{"compound": "monoclinic Al2 Be2 O5", "space_group": "C2/m, #12", "method": "hybrid DFT (HSE06)", "net magnetic moment per f.u. [μ_B]": 0.00}
{"compound": "monoclinic Ag2 In1 Te3", "space_group": "Cc, #9", "method": "r²SCAN+rVV10", "net magnetic moment per f.u. [μ_B]": 0.00}
{"compound": "Dy3BiO4Cl4", "space_group": "Amm2", "method": "r²SCAN+rVV10", "remark": "4f moments left out", "net magnetic moment per f.u. [μ_B]": 0.00}
{"compound": "rhombohedral Al33 Co14 Ti12", "space_group": "R-3m, #166", "method": "DFT (r2SCAN)", "remark": "the magnetic order is undecided", "net magnetic moment per f.u. [μ_B]": 3.30}
{"compound": "hexagonal H1 P1 Zr1", "space_group": "P6_3/mmc, #194", "method": "DFT-PBE", "net magnetic moment per f.u. [μ_B]": 0.00}
{"compound": "cubic Al4 Mn1", "space_group": "Im-3m, #229", "method": "DFT-PBE", "net magnetic moment per f.u. [μ_B]": 0.00}
{"compound": "rhombohedral Pt4 S6 Sn1", "space_group": "R-3m, #166", "method": "r²SCAN+rVV10", "net magnetic moment per f.u. [μ_B]": 0.00}
{"compound": "murdochite-type Ni6MnO8", "space_group": "Fm-3m, #225", "method": "DFT (r2SCAN)", "net magnetic moment per f.u. [μ_B]": 3.0}
{"compound": "dry ice (CO2)", "method": "r²SCAN+D4", "net magnetic moment per f.u. [μ_B]": 0.00}
{"compound": "LaEuScZrO6", "space_group": "Pc", "method": "DFT (r2SCAN)", "remark": "the magnetic order is undecided", "net magnetic moment per f.u. [μ_B]": 7.0}
{"compound": "orthorhombic Nb1 P2 Ta1", "space_group": "Imm2, #44", "method": "DFT (r2SCAN)", "net magnetic moment per f.u. [μ_B]": 0.00}
{"compound": "rhombohedral Se2 V1", "space_group": "R-3m, #166", "method": "vdW-DF2", "net magnetic moment per f.u. [μ_B]": 1.04}
{"compound": "rhombohedral Cl3 Cs1 Mn1", "space_group": "R-3m, #166", "method": "r²SCAN+U+rVV10", "net magnetic moment per f.u. [μ_B]": 0.00}
{"compound": "tetragonal Cu2 H12 N4 O4 S1", "space_group": "P-42_1c, #114", "method": "r²SCAN+U", "net magnetic moment per f.u. [μ_B]": 0.00}
{"compound": "orthorhombic Al1 Li1 Mo4 O8", "space_group": "Pmc2_1, #26", "method": "r²SCAN+U", "net magnetic moment per f.u. [μ_B]": 0.00}
{"compound": "monoclinic Li1 Na4 Ni5 O10", "space_group": "C2/m, #12", "method": "r²SCAN+U", "net magnetic moment per f.u. [μ_B]": 0.00}